DFT results

We ran r2SCAN+rVV10 on ordered Mg$_{0.25}$Cd$_{0.75}$S (Pmn2$_1$) and found that its unit cell volume (16 atoms) is 389.9 Å³.

When Y3Os4Si12 (Cmce) is calculated with DFT (r2SCAN), the unit cell volume is 1224 Å³, the number of formula units Z is 4 and the volume per atom is 16.11 Å³.

We ran DFT (r2SCAN) on Ba$_3$CS (C2/m) and found that its unit cell volume (80 atoms) is 3250 Å³.

We ran DFT (PBE) on ZnS (R3m) and found that its unit cell volume (hexagonal axes, Z = 12) is 484.6 Å³ and its volume per atom is 20.19 Å³.